Computed values

HSE06 + SOC run on Ca₂Hf₃O₈ (C2/m), electron carriers finished: highest power factor over relaxation time (300 K) = 6.2 ×10¹⁰ W/(m K² s), highest power factor over relaxation time (600 K) = 20 ×10¹⁰ W/(m K² s), highest power factor over relaxation time (900 K) = 37 ×10¹⁰ W/(m K² s)
HSE06 + SOC run on CaCdSn (P-62m), hole-type charge carriers finished: highest power factor over relaxation time (300 K) = 2.6 ×10¹⁰ W/(m K² s), highest power factor over relaxation time (600 K) = 8.3 ×10¹⁰ W/(m K² s), highest power factor over relaxation time (900 K) = 18 ×10¹⁰ W/(m K² s)
HSE06 + SOC run on Ba₃Lu₂O₆ (I4/mmm), electron carriers finished: highest power factor over relaxation time (300 K) = 5.6 ×10¹⁰ W/(m K² s), highest power factor over relaxation time (600 K) = 11 ×10¹⁰ W/(m K² s), highest power factor over relaxation time (900 K) = 17 ×10¹⁰ W/(m K² s)
HSE06 + SOC run on YBiO₄ (I4₁/a), hole-type charge carriers finished: highest power factor over relaxation time (300 K) = 34 ×10¹⁰ W/(m K² s), highest power factor over relaxation time (600 K) = 41 ×10¹⁰ W/(m K² s), highest power factor over relaxation time (900 K) = 41 ×10¹⁰ W/(m K² s)
r2SCAN + SOC run on SrZn(CN2)2 (Cmcm), electrons finished: highest power factor over relaxation time (300 K) = 5.4 ×10¹⁰ W/(m K² s), highest power factor over relaxation time (600 K) = 13 ×10¹⁰ W/(m K² s), highest power factor over relaxation time (900 K) = 22 ×10¹⁰ W/(m K² s)
HSE06 + SOC run on BaMgAsF (P4/nmm), hole-type charge carriers finished: highest power factor over relaxation time (300 K) = 11 ×10¹⁰ W/(m K² s), highest power factor over relaxation time (600 K) = 24 ×10¹⁰ W/(m K² s), highest power factor over relaxation time (900 K) = 37 ×10¹⁰ W/(m K² s)
HSE06 + SOC run on B1 aluminum nitride, hole-type charge carriers finished: highest power factor over relaxation time (300 K) = 23 ×10¹⁰ W/(m K² s), highest power factor over relaxation time (600 K) = 63 ×10¹⁰ W/(m K² s), highest power factor over relaxation time (900 K) = 110 ×10¹⁰ W/(m K² s)
r2SCAN + SOC run on MgAs₄ (P4₁2₁2), hole-type charge carriers (remark: The undoped crystal's own electrons and holes change the coefficient by 10 μV/K or more up to 10¹⁸ per cm³ at 900 K, and the second set's often at heavier doping and lower temperature too. Those values hang on the gap, and on giving electrons and holes the same relaxation time. r2SCAN usually makes a gap too narrow. HSE06 gives these bands a gap of 1.45 eV) finished: highest power factor over relaxation time (300 K) = 16 ×10¹⁰ W/(m K² s), highest power factor over relaxation time (600 K) = 31 ×10¹⁰ W/(m K² s), highest power factor over relaxation time (900 K) = 39 ×10¹⁰ W/(m K² s)